DFT results

Crystal & Symmetry & System & Method & Remark & Result \\
\hline
alpha-quartz SiO2 & P3221 & Zr on Si's site next to interstitial Na & hybrid DFT (HSE06) & the host may rearrange around Zr_Si–Na_i(-1); shallow levels aren't counted & most negative stable charge state -1 e \\
YInO3 & P63cm & (10-10) surface, ending in O over YInO, O and YInO3, from the bulk band edges & DFT (r2SCAN) & - & surface EA 2.96 eV \\
amorphous Ge19Te44S37 & - & - & r²SCAN+rVV10 & a learned potential made the glass; the alloy has partly unmixed & mass per unit volume 4.26 g cm⁻³ \\
AuLa2N & No. 62 & - & r²SCAN+rVV10 & - & PDOS(E_F) of lanthanum 5d orbitals per eV per atom of La 0.59; PDOS(E_F) of lanthanum 4f orbitals per eV per atom of La 0.058; PDOS(E_F) of gold 5d orbitals per eV per atom of Au 0.040; PDOS(E_F) of nitrogen 2p orbitals per eV per atom of N 0.090 \\
NiLa6Ge2S14 & No. 143 & temperature: 300 K & DFT (r2SCAN) & - & lattice contribution to the thermal conductivity parallel to a 1.4 W/(m K); phonon thermal conductivity along b 1.4 W/(m K); κ_lat (c axis) 1.9 W/(m K) \\
Ca3Pd2Au & P4/mmm & (110) surface, 4.9 Å film & HSE12 & - & calculated electronic band gap 0.00 eV \\
Sr2LiSiO4F & No. 11 & - & DFT (r2SCAN) & - & r.m.s. amplitude of vibration of lithium parallel to the a axis at 298 K 0.108 Å; rms displacement of Li along the b axis at 298 K 0.103 Å; Li c-axis RMS displacement at 298 K 0.112 Å; r.m.s. amplitude of vibration of strontium parallel to the a axis at 298 K 0.089 Å; rms displacement of Sr along the b axis at 298 K 0.095 Å; Sr c-axis RMS displacement at 298 K 0.074 Å \\
CrB-type YGe & - & under uniaxial strain of -3.6% in the [100] direction, other dimensions fixed & optB88-vdW & - & minimum optical phonon frequency ω_min at the Γ point (imaginary modes negative) 94.72 cm^-1 \\
mercury(II) arsenate & No. 14 & - & hybrid DFT (HSE06) & - & calculated electronic band gap 2.63 eV \\
Sc4Au2In5 & P2/m & - & DFT (r2SCAN) & - & L* value 78; colour parameter a* 1; b* 4; chroma in the CIE L*a*b* colour space 4 \\
CuMgY & No. 12 & - & DFT (r2SCAN) & - & Cu–Cu nearest-neighbor distance 2.51 Å; distance between the nearest magnesium and copper atoms 2.73 Å; distance between the nearest yttrium and copper atoms 2.93 Å \\
Al0.4375Ga0.5625Sb/In0.8125Al0.1875Sb interface grown on In0.3125Ga0.6875Sb(110) & - & - & HSE06 with spin–orbit coupling & - & electron barrier from Al0.4375Ga0.5625Sb into In0.8125Al0.1875Sb -0.0867 eV; hole barrier from Al0.4375Ga0.5625Sb into In0.8125Al0.1875Sb -0.248 eV; calculated band gap E_g of Al0.4375Ga0.5625Sb 0.840 eV; calculated band gap E_g of In0.8125Al0.1875Sb 0.504 eV \\
rhombohedral BaCeO3 & R-3c & holes & HSE06 with spin–orbit coupling & - & Seebeck coefficient (1e+18 cm⁻³ doping, 600 K) 692 μV/K; Seebeck coefficient (1e+19 cm⁻³ doping, 600 K) 495 μV/K; Seebeck coefficient (1e+20 cm⁻³ doping, 600 K) 308 μV/K; Seebeck coefficient (1e+21 cm⁻³ doping, 600 K) 164 μV/K \\
YRaF5 & No. 15 & - & DFT (r2SCAN) & - & distance between the nearest yttrium and fluorine atoms 2.24 Å; distance between the nearest radium and fluorine atoms 2.74 Å \\
Bi2Sr2O5 & No. 11 & Pb_Bi center, Wyckoff site 2e at 0.62, 0.25, 0.04, growth conditions giving the lowest defect formation energy & r²SCAN with HSE06 band edges & further charges may be stable & E_form at the VBM (q = 0) 0.67 eV; E_form at the VBM (q = -1) 2.09 eV \\
PuRbGeS4 & No. 2 & - & r²SCAN+rVV10 & - & local magnetic moment on Pu 4.77 Bohr magnetons \\
InBi2S4 & No. 55 & - & DFT (r2SCAN) & - & calculated fundamental gap including spin–orbit effects 0.00 eV \\
Mn2Co4GaSi & R-3m & - & DFT (r2SCAN) & - & local magnetic moment on Mn 2.97 Bohr magnetons; local magnetic moment on Ga -0.07 Bohr magnetons; local magnetic moment on Si -0.07 Bohr magnetons \\
UCo2Ge2 & I4/mmm & - & r²SCAN, with independent particles & - & film extinction coefficient at 365 nm 1.64; refractive index n of the film at 365 nm 2.63 \\
Zn3Mg2Ge & No. 166 & - & DFT (r2SCAN) & - & principal component of the electric field gradient at the magnesium site 0.28 ×10²¹ V/m²; asymmetry parameter η of the Mg EFG tensor 0.00; size of the Mg NMR quadrupolar coupling C_Q 1.34 MHz; highest NQR transition frequency for Mg 0.401 MHz; principal component of the electric field gradient at the zinc site 4.38 ×10²¹ V/m²; asymmetry parameter η of the Zn EFG tensor 0.29 \\
Ru2EuCP & No. 63 & - & DFT (r2SCAN) & - & inverse absorption coefficient α⁻¹ at 30.4 nm from time-dependent density functional theory 18.8 nm; inverse absorption coefficient α⁻¹ at 58.4 nm from time-dependent density functional theory 9.2 nm; 30.4 nm reflectivity calculated with time-dependent DFT 1.37 %; 58.4 nm reflectivity calculated with time-dependent DFT 10.4 % \\
VLa3O6 & No. 36 & - & r²SCAN+U and HSE06 & signs depend on the cell's orientation & piezoelectric polarisation per unit strain, e15 0.18 C m⁻²; piezoelectric polarisation per unit strain, e24 -0.07 C m⁻²; piezoelectric polarisation per unit strain, e31 -0.26 C m⁻²; piezoelectric polarisation per unit strain, e32 -0.38 C m⁻²; piezoelectric polarisation per unit strain, e33 0.05 C m⁻² \\
Rb3Pm2SmO6 & C2/m & - & DFT (r2SCAN) & - & density-of-states mass of conduction electrons 1.3 mₑ; effective density of states in the conduction band at 300 K 3.9e+19 per cm³; energy separation to the next conduction band 0.75 eV; hole effective mass m_p* 2.7 mₑ; valence band DOS mass 8.1 mₑ; VB effective density of states at 300 K 5.7e+20 per cm³ \\
P63/mmc ZrNi3(0001) on Fm-3m YB12(111) & - & - & r²SCAN+rVV10 & - & ideal work of separation 5.66 J/m2; minimum atom–atom distance between film and substrate 2.09 Å; Φ(ZrNi3) − Φ(YB12) -1.46 eV \\